{"formula": "monoclinic CaMgTaN3", "sg": "#5", "xc": "DFT-PBEsol", "unit cell volume (Z = 4) [Å³]": 331.8, "volume per atom [Å³]": 13.82}
{"formula": "trigonal LiScZr2S6", "sg": "#162", "xc": "r2SCAN+rVV10", "cell volume [Å³]": 213.5, "number of atoms in the cell": 10, "volume per atom [Å³]": 21.35}
{"formula": "CClN", "sg": "Imm2", "xc": "rVV10", "conventional cell volume [Å³]": 125.1, "number of atoms in the cell": 6, "volume per atom [Å³]": 20.84}
{"formula": "vacancy-ordered double perovskite rubidium hafnium chloride", "xc": "SevenNet-0 (machine-learned potential)", "volume of the unit cell [Å³]": 1127, "number of atoms in the cell": 36}
{"formula": "orthorhombic Ti6InBi", "sg": "#38", "xc": "DFT-r2SCAN", "unit cell volume (16 atoms) [Å³]": 296.3}
{"formula": "Ag2ZnGeSe3Te", "sg": "Ama2", "xc": "PET-OMAD-S (machine-learned potential)", "unit cell volume [Å³]": 821.7, "number of formula units Z": 4}
{"formula": "tetragonal ScFeSi", "sg": "#139", "xc": "DFT-PBEsol", "cell volume V [Å³]": 181.4, "number of atoms in the cell": 12}
{"formula": "monoclinic La6RhAu3", "sg": "#14", "xc": "DFT-r2SCAN", "unit cell volume (20 atoms) [Å³]": 631.4}
{"formula": "tetragonal MgSc2Ni", "sg": "#123", "xc": "DFT-PBEsol", "unit cell volume (Z = 1) [Å³]": 75.99}
{"formula": "tetragonal La6Zn4AlSi", "sg": "#139", "xc": "r2SCAN+SOC", "volume of the conventional unit cell [Å³]": 635.6, "number of atoms in the cell": 24, "volume per atom [Å³]": 26.48}
{"formula": "monoclinic La4GaSeS2", "sg": "#10", "xc": "r2SCAN+rVV10", "unit cell volume (Z = 1) [Å³]": 219.7, "volume per atom [Å³]": 27.46}
{"formula": "trigonal PtAu2", "sg": "#164", "xc": "r2SCAN+rVV10", "volume of the unit cell [Å³]": 49.23, "number of formula units Z": 1, "volume per atom [Å³]": 16.41}
{"formula": "orthorhombic CSi3", "sg": "#63", "xc": "PET-OMat-S (machine-learned potential)", "unit cell volume (Z = 4) [Å³]": 240.5}
{"formula": "tetragonal TlAgZn2O4", "sg": "#121", "xc": "DFT-r2SCAN", "conventional cell volume [Å³]": 227.7, "number of formula units Z": 2}
{"formula": "hexagonal TaTe2 (tantalum ditelluride)", "sg": "#194", "xc": "rev-vdW-DF2", "volume of the conventional unit cell [Å³]": 168.9, "number of atoms in the cell": 6, "volume per atom [Å³]": 28.15}
{"formula": "orthorhombic BaGd2Ta2O9", "sg": "#41", "xc": "PBE+U", "cell volume V [Å³]": 813.7, "number of atoms in the cell": 56}